Computed values

GaHfIr (Pnma) by r2SCAN meta-GGA → partial DOS of Hf 5d states at EF per eV and Hf atom 0.60, partial DOS of Ir 5d states at EF per eV and Ir atom 0.31, partial DOS of Ga 4s states at EF per eV and Ga atom 0.026, partial DOS of Ga 4p states at EF per eV and Ga atom 0.31
Ge₂LaPdSr (C2/m) by r2SCAN meta-GGA → partial DOS of Sr 4d states at EF per eV and Sr atom 0.30, partial DOS of La 5d states at EF per eV and La atom 0.67, partial DOS of La 4f states at EF per eV and La atom 0.088, partial DOS of Pd 4d states at EF per eV and Pd atom 0.28, partial DOS of Ge 4s states at EF per eV and Ge atom 0.011, partial DOS of Ge 4p states at EF per eV and Ge atom 0.59
HfZrCSe (P63mc) by r2SCAN meta-GGA → partial DOS of Hf 5d states at EF per eV and Hf atom 0.24, partial DOS of Zr 4d states at EF per eV and Zr atom 0.32, partial DOS of C 2p states at EF per eV and C atom 0.027, partial DOS of Se 4p states at EF per eV and Se atom 0.021
Ag₂Cs₃F₉La (P3̄m1) by r2SCAN meta-GGA → partial DOS of Ag 4d states at EF per eV and Ag atom 1.00, partial DOS of La 5d states at EF per eV and La atom 0.018, partial DOS of La 4f states at EF per eV and La atom 0.010, partial DOS of F 2p states at EF per eV and F atom 0.12
NbV3C2P2 (P3m1) by r2SCAN meta-GGA → partial DOS of Nb 4d states at EF per eV and Nb atom 0.42, partial DOS of V 3d states at EF per eV and V atom 0.76, partial DOS of C 2p states at EF per eV and C atom 0.072, partial DOS of P 3p states at EF per eV and P atom 0.097
Ag₃In₈Sr₃ (Immm) by r2SCAN meta-GGA → partial DOS of Sr 4d states at EF per eV and Sr atom 0.33, partial DOS of Ag 4d states at EF per eV and Ag atom 0.037, partial DOS of In 5s states at EF per eV and In atom 0.039, partial DOS of In 5p states at EF per eV and In atom 0.27
CsReBr6 (C2/c) by r2SCAN+rVV10 → partial DOS of Re 5d states at EF per eV and Re atom 1.62, partial DOS of Br 4p states at EF per eV and Br atom 0.35
Rh₁₂Si₇Zr₂ (P3̄) by r2SCAN meta-GGA → partial DOS of Zr 4d states at EF per eV and Zr atom 0.27, partial DOS of Rh 4d states at EF per eV and Rh atom 0.21, partial DOS of Si 3p states at EF per eV and Si atom 0.072